{"formula": "monoclinic Mg4NF5", "sg": "C2/m, monoclinic", "xc": "r²SCAN", "nearest neighbours (Mg–F) [Å]": 1.97, "nearest neighbours (Mg–N) [Å]": 2.08}
{"formula": "orthorhombic MnFeSiO4", "sg": "Pnma, orthorhombic", "xc": "r2SCAN+U", "nearest neighbours (Si–O) [Å]": 1.62, "nearest neighbours (Fe–O) [Å]": 2.08, "nearest neighbours (Mn–O) [Å]": 2.16}
{"formula": "K3TlPa2Te6", "sg": "C2/m", "xc": "r2SCAN+rVV10", "nearest neighbours (Pa–Te) [Å]": 2.93, "nearest neighbours (Tl–Te) [Å]": 3.37, "nearest neighbours (K–Te) [Å]": 3.39}
{"formula": "orthorhombic CsHgBr", "sg": "Fmmm, orthorhombic", "xc": "r2SCAN+rVV10", "nearest neighbours (Hg–Hg) [Å]": 3.16, "nearest neighbours (Cs–Br) [Å]": 3.51}
{"formula": "C17H13NO3", "sg": "P-1", "xc": "r2SCAN+rVV10", "nearest neighbours (C–H) [Å]": 1.08, "nearest neighbours (C–O) [Å]": 1.22, "nearest neighbours (C–N) [Å]": 1.36, "nearest neighbours (C–C) [Å]": 1.38}
{"formula": "orthorhombic Y6Cu5Al", "sg": "Cmmm, orthorhombic", "xc": "r²SCAN", "nearest neighbours (Y–Cu) [Å]": 2.93, "nearest neighbours (Y–Al) [Å]": 3.06}
{"formula": "tetragonal Hf2TiGa", "sg": "P4/mmm, tetragonal", "xc": "r²SCAN", "nearest neighbours (Hf–Ga) [Å]": 2.96, "nearest neighbours (Hf–Ti) [Å]": 2.96}
{"formula": "tetragonal Zr4RhGa", "sg": "I422, tetragonal", "xc": "r²SCAN", "nearest neighbours (Rh–Ga) [Å]": 2.68, "nearest neighbours (Zr–Ga) [Å]": 2.85}
{"formula": "orthorhombic ScAu2In2", "sg": "Pmmn, orthorhombic", "xc": "r²SCAN", "nearest neighbours (Au–In) [Å]": 2.82, "nearest neighbours (Sc–Au) [Å]": 2.82}
{"formula": "tetragonal RbNaO", "sg": "P4/nmm, tetragonal", "xc": "r²SCAN", "nearest neighbours (Na–O) [Å]": 2.38, "nearest neighbours (Rb–O) [Å]": 2.92}
{"formula": "Ti4V9", "sg": "R-3m", "xc": "r²SCAN", "nearest neighbours (V–V) [Å]": 2.42, "nearest neighbours (Ti–Ti) [Å]": 2.81, "nearest neighbours (Ti–V) [Å]": 2.86}
{"formula": "orthorhombic K3Cu2O4", "sg": "Cmcm, orthorhombic", "xc": "r²SCAN", "nearest neighbours (Cu–O) [Å]": 1.84, "nearest neighbours (K–O) [Å]": 2.61}
{"formula": "tetragonal MoCoRu2", "sg": "P4/mmm, tetragonal", "xc": "r²SCAN", "nearest neighbours (Co–Ru) [Å]": 2.65, "nearest neighbours (Mo–Ru) [Å]": 2.65}
{"formula": "monoclinic Tb2Rh3Si5", "sg": "C2/c, monoclinic", "xc": "r²SCAN", "nearest neighbours (Rh–Si) [Å]": 2.36, "nearest neighbours (Tb–Si) [Å]": 2.98}
{"formula": "tetragonal Ti2As", "sg": "I4/mmm, tetragonal", "xc": "r²SCAN", "nearest neighbours (Ti–Ti) [Å]": 2.60, "nearest neighbours (Ti–As) [Å]": 2.61}
{"formula": "trigonal SrFeIrO6", "sg": "P312, trigonal", "xc": "r2SCAN+U", "nearest neighbours (Ir–O) [Å]": 1.92, "nearest neighbours (Fe–O) [Å]": 1.95, "nearest neighbours (Sr–O) [Å]": 2.51}
{"formula": "Sc2TiNi3", "sg": "Immm", "xc": "r²SCAN", "nearest neighbours (Ti–Ni) [Å]": 2.42, "nearest neighbours (Sc–Ni) [Å]": 2.66}
{"formula": "orthorhombic Sr2GeO4", "sg": "Ama2, orthorhombic", "xc": "r²SCAN", "nearest neighbours (Ge–O) [Å]": 1.76, "nearest neighbours (Sr–O) [Å]": 2.35}
{"formula": "Ti5Pd5Pt2", "sg": "C2/m", "xc": "r²SCAN", "nearest neighbours (Ti–Pt) [Å]": 2.61, "nearest neighbours (Ti–Pd) [Å]": 2.64}
{"formula": "rhombohedral Co3NiSi4", "sg": "R3, rhombohedral", "xc": "r²SCAN", "nearest neighbours (Co–Si) [Å]": 2.29, "nearest neighbours (Ni–Si) [Å]": 2.33}
{"formula": "rhombohedral Cs2SrPu3O12", "sg": "R-3m, rhombohedral", "xc": "r²SCAN", "nearest neighbours (Pu–O) [Å]": 1.84, "nearest neighbours (Sr–O) [Å]": 2.60, "nearest neighbours (Cs–O) [Å]": 3.09}
{"formula": "hexagonal VWSe2S2", "sg": "P-6m2, hexagonal", "xc": "r2SCAN+rVV10", "nearest neighbours (W–S) [Å]": 2.42, "nearest neighbours (V–Se) [Å]": 2.47}
{"formula": "triclinic C8H8N4O2", "sg": "P-1, triclinic", "xc": "r2SCAN+rVV10", "nearest neighbours (H–O) [Å]": 1.00, "nearest neighbours (H–N) [Å]": 1.02, "nearest neighbours (C–H) [Å]": 1.08, "nearest neighbours (C–O) [Å]": 1.25, "nearest neighbours (C–N) [Å]": 1.31, "nearest neighbours (C–C) [Å]": 1.38}
{"formula": "monoclinic Ti4Cu3Ga2", "sg": "C2/m, monoclinic", "xc": "r²SCAN", "nearest neighbours (Cu–Cu) [Å]": 2.46, "nearest neighbours (Cu–Ga) [Å]": 2.60, "nearest neighbours (Ti–Cu) [Å]": 2.60}
{"formula": "triclinic Sc4ZrIn2", "sg": "P-1, triclinic", "xc": "r²SCAN", "nearest neighbours (Sc–In) [Å]": 2.97, "nearest neighbours (Zr–In) [Å]": 3.03}
{"formula": "monoclinic Cu6Au2Ga", "sg": "C2/m, monoclinic", "xc": "r²SCAN", "nearest neighbours (Cu–Cu) [Å]": 2.40, "nearest neighbours (Cu–Ga) [Å]": 2.49, "nearest neighbours (Au–Ga) [Å]": 2.63}
{"formula": "monoclinic Ta3Be2B4", "sg": "C2/m, monoclinic", "xc": "r²SCAN", "nearest neighbours (B–B) [Å]": 1.77, "nearest neighbours (Be–B) [Å]": 1.87, "nearest neighbours (Ta–B) [Å]": 2.41}
{"formula": "rhombohedral KLiHg2I6", "sg": "R-3, rhombohedral", "xc": "r2SCAN+rVV10", "nearest neighbours (Hg–I) [Å]": 2.73, "nearest neighbours (Li–I) [Å]": 2.95, "nearest neighbours (K–I) [Å]": 3.40}
{"formula": "monoclinic C8H12N2O6", "sg": "P21/c, monoclinic", "xc": "r2SCAN+rVV10", "nearest neighbours (H–O) [Å]": 0.98, "nearest neighbours (C–H) [Å]": 1.09, "nearest neighbours (C–O) [Å]": 1.23, "nearest neighbours (C–N) [Å]": 1.33}
{"formula": "tetragonal Sc12In3Sn", "sg": "P4/mmm, tetragonal", "xc": "r²SCAN", "nearest neighbours (Sc–Sc) [Å]": 3.19, "nearest neighbours (Sc–In) [Å]": 3.20, "nearest neighbours (Sc–Sn) [Å]": 3.20}
{"formula": "orthorhombic RbGdCdSe3", "sg": "Cmcm, orthorhombic", "xc": "r2SCAN+rVV10", "nearest neighbours (Cd–Se) [Å]": 2.59, "nearest neighbours (Gd–Se) [Å]": 2.92, "nearest neighbours (Rb–Se) [Å]": 3.43}
{"formula": "triclinic C16H16N6O12", "sg": "P-1, triclinic", "xc": "r2SCAN+rVV10", "nearest neighbours (H–N) [Å]": 1.02, "nearest neighbours (C–H) [Å]": 1.08, "nearest neighbours (O–N) [Å]": 1.22, "nearest neighbours (C–O) [Å]": 1.25, "nearest neighbours (C–C) [Å]": 1.38}